Hf2ZrNiIr2Al3 (Amm2) by r²SCAN → elastic constant (C44) 80.4 GPa, elastic constant (C55) 114 GPa, elastic constant (C66) 110 GPa
BSF (P2_1/m) by r2SCAN+rVV10 → elastic constant (C11) 21.9 GPa, elastic constant (C12) 8.4 GPa, elastic constant (C13) 0.8 GPa, elastic constant (C22) 178 GPa, elastic constant (C23) 2.4 GPa, elastic constant (C33) 45.8 GPa
Pr2AuP3 (Pnma) by r²SCAN → elastic constant (C44) 45.0 GPa, elastic constant (C55) 50.8 GPa, elastic constant (C66) 41.3 GPa
BiSnSe3 (P2_1/m) by r2SCAN+rVV10 → elastic constant (C11) 52.5 GPa, elastic constant (C12) 26.3 GPa, elastic constant (C13) 24.6 GPa, elastic constant (C22) 67.0 GPa, elastic constant (C23) 26.5 GPa, elastic constant (C33) 64.2 GPa